Computed values

Pd2AuGe4 in #166 / r²SCAN / small-sphere absorption in water over the 400–700 nm range: 14 μm²/μm³ / small-sphere absorption in water over the 700–1350 nm range: 4.1 μm²/μm³
lanthanum selenite in #62 / r²SCAN / r.m.s. amplitude of vibration of lanthanum parallel to the a axis at 298 K: 0.081 Å / b-axis RMS displacement of La at 298 K: 0.098 Å / root mean square atomic displacement (La, ∥ c, 298 K): 0.080 Å / r.m.s. amplitude of vibration of selenium parallel to the a axis at 298 K: 0.094 Å / b-axis RMS displacement of Se at 298 K: 0.085 Å / root mean square atomic displacement (Se, ∥ c, 298 K): 0.092 Å
hafnium disulfide in #166, vacancy on the sulfur sublattice, 6c site (0, 0, 0.21), most favorable growth conditions for this defect / r2SCAN+rVV10 with HSE06 band edges (remark: further charges may be stable) / formation energy at the VBM for charge state +2: -0.72 eV / formation energy at the VBM for charge state +1: 0.73 eV
double perovskite Sr2CoOsO6 in #87 / PBEsol / Drude plasma frequency for carriers of each spin separately: 1.6 eV / density of states at the Fermi level per spin: 0.24 per eV per atom / electron-phonon coupling strength for carriers of either spin: 0.33 / spin-resolved λtr (either spin channel): 0.43
Ba3Cu2As4 in #12 / r2SCAN+rVV10 / elastic modulus c44: 25.8 GPa / elastic modulus c55: 30.7 GPa / elastic modulus c66: 26.4 GPa / elastic modulus c15: 0.9 GPa / elastic modulus c25: -9.2 GPa / elastic modulus c35: -3.9 GPa
BaCaPb in #62 / HSE06 / calculated band gap Eg: 0.60 eV
Pd2AuAs in #63 / r²SCAN / reflectivity at 450 nm: 46 % / reflectivity at 550 nm: 54 % / reflectivity at 633 nm: 59 % / reflectivity at 650 nm: 59 %
Y3Fe4Si6 in #65, double counting: fixed, bands: r2scan, kelvin: 600 / r2SCAN+DMFT at 600 K with a fixed double counting, paramagnetic / charge gap of the paramagnetic DMFT solution: 0.0 eV / maximum persistent local magnetic moment along one axis in the paramagnetic state (DMFT): 1.00 μB / maximum root-mean-square z component of the instantaneous local moment in DMFT: 1.95 μB
PdPt4InGe in #123 / r²SCAN / principal component of the electric field gradient at the palladium site: -5.05 ×10²¹ V/m² / ηQ(Pd): 0.00 / absolute value of eQV_zz/h at the palladium nucleus: 80.6 MHz / highest ν_NQR(Pd): 24.2 MHz / principal component of the electric field gradient at the indium site: -1.90 ×10²¹ V/m² / ηQ(In): 0.00
Ti9W2O24(001) slab in #5 / r2SCAN+rVV10 / surface ionization potential (semilocal DFT): 8.93 eV / surface χ (semilocal DFT): 7.44 eV
half-Heusler NaMgP in #216 / LDA / calculated band gap Eg: 1.65 eV
HfZrTa2Ge2 in #107, uniaxial strain ε = -1% along [110] / MACE-MPA-0 (machine-learned potential) / mean atomic volume: 18.5 Å³/atom
Ti2CoNiSb2(113) slab in #115, treated as non-magnetic / r²SCAN / γ_surf: 1.50 J/m^2
NdCdIn2 in #123 / r²SCAN / K0: 61 GPa
Sr2NdCu2GaO7 in #46 / r2SCAN shifted to the HSE06 gap / refractive index n (λ → ∞): 2.12 / optical permittivity ε_opt: 4.51 / refractive index at a wavelength of 589 nm: 2.25 / Δn(λ → ∞): 0.307 / birefringence (λ = 589 nm): 0.439 / constringence: 9.3
ZrPt2SSe5 in #156, uniaxial strain ε = +2.25% along [0001] / GFN1-xTB (tight binding) (remark: doubtful: it relaxed to a cell whose proportions differ from the given one's by over 8%) / DOS within ~0.2 eV of EF: 0.690 states/eV per atom / strain energy: 1.564 meV per atom / uniaxial stress (+ tensile, − compressive): 1.266 GPa